First-principles data

Within r²SCAN, TaNb2Ge2 (P4/mbm) is found to have a calculated E_g (with SOC) of 0.00 eV.
CuCr3(PO4)4 (Pm) (calculated at 600 K) was studied in r²SCAN+U, where its frequency at which the normalised accumulated lattice thermal conductivity for 100 nm crystallites reaches 50% equals 90 cm-1 and its frequency at which the normalised accumulated lattice thermal conductivity for 100 nm crystallites reaches 90% equals 184 cm-1.
Ba3Rh4Ge4 (I-43m) was studied in r²SCAN, where its number of 5p electrons per barium atom in filled states equals 5.9, its DOS-weighted average of E − E_F over occupied Ba 5p states equals -13.46 eV, its number of 4d electrons per rhodium atom in filled states equals 8.4, its DOS-weighted average of E − E_F over occupied Rh 4d states equals -2.48 eV, its number of 4s electrons per germanium atom in filled states equals 1.6 and its DOS-weighted average of E − E_F over occupied Ge 4s states equals -8.56 eV.
Within r²SCAN, the (1 1 0) Ti2NbRh3 surface (P4/mmm) (8.2 Å thick layer) is found to have a mean NN distance of 2.572 angstrom, a vertical distance between the film's topmost and bottommost nuclei of 6.732 angstrom and a min. internuclear distance of 2.444 angstrom.
Na2PaSnSe4 (P2/m) was studied in r²SCAN+rVV10, where its average QTAIM charge of Na equals 0.86 e, its average QTAIM charge of Pa equals 2.06 e, its average QTAIM charge of Sn equals 0.97 e and its average QTAIM charge of Se equals -1.19 e.
Within r²SCAN, MgRuO4 (P2/c) (calculated at 300 K) is found to have a lattice thermal conductivity (k_L) of 8.4 W/(m·K), a lattice thermal conductivity κ_pure of isotopically pure material of 8.5 W/(m·K), a κ_ph with boundary scattering for 100 nm grains of 6.2 W/(m·K), a thermal diffusivity α (lattice only) of 2.9 mm²/s, a heat capacity at constant volume (C_v) of 2.86 MJ/(m³ K) and a heat-capacity-weighted relative anharmonic linewidth (% of phonon frequency) of 1.9.
Within HSE06, Fr4K2ICl5 (P-3m1) is found to have a ΔH_mix relative to Fr2KI3 (P-3m1) and Fr2KCl3 (P-3m1) of 3.757 meV atom⁻¹.
Within PET-MAD-S 1.6 (machine-learned potential), K2CaMgP2 (P-4m2) is found to have a Voigt–Reuss–Hill shear modulus of 17.55 GPa, a modulus of elasticity (Hill average) of 43.91 GPa, an elastic stiffness constant C11 of 64.27 GPa, an elastic stiffness constant C12 of 9.69 GPa, an elastic stiffness constant C13 of 18.93 GPa and an elastic stiffness constant C33 of 42.47 GPa.
MgCo4Ge6 (I-42m) was studied in r²SCAN, where its single-crystal elastic constant C11 equals 265 GPa, its single-crystal elastic constant C12 equals 71.2 GPa, its single-crystal elastic constant C13 equals 81.6 GPa, its single-crystal elastic constant C33 equals 277 GPa, its single-crystal elastic constant C44 equals 90.1 GPa and its single-crystal elastic constant C66 equals 39.5 GPa.
the (0 0 1) Y2Ru4IrB4 surface (Fmmm) (top layer Ru2Ir, then 2 B) was studied in r²SCAN, where its electron work function equals 4.50 eV.
MnNi6Zn (Fm-3m) was studied in r²SCAN, where its bulk modulus K equals 190 GPa.
Ti2MnPdSb2 (R3m) was studied in r²SCAN, where its N(E_F) including spin-orbit coupling equals 0.36 per eV per atom.
amorphous Zn52In48 oxide was studied in r²SCAN with HSE06's shift (remark: a learned potential made the glass), where its refractive index at 633 nm equals 2.188.
Within r²SCAN, YNiZn (P-62m) is found to have a wavelength of the reflectance dip of 550 nm and a reflectivity at the bottom of the spectral dip of 53 %.
Within r²SCAN+rVV10, In3Te4 (P-43m) is found to have an optical reflectivity R at 450 nm of 36 %, an optical reflectivity R at 550 nm of 32 %, an optical reflectivity R at 633 nm of 24 % and an optical reflectivity R at 650 nm of 23 %.
TiFeOs2 (Fm-3m) was studied in r²SCAN, where its magnetic moment per atom equals 1.01 μ_B/atom.